Simulation summary

orthorhombic CdHgSTe (Pmm2) | DFT (PBEsol) | cell volume V 234.8 Å³ | number of formula units Z 2 | volume per atom 29.34 Å³
tetragonal ordered Hf0.5Zr0.5IrAs (P-4m2) | revPBE0 | unit cell volume 113.9 Å³ | number of atoms in the cell 6 | volume per atom 18.99 Å³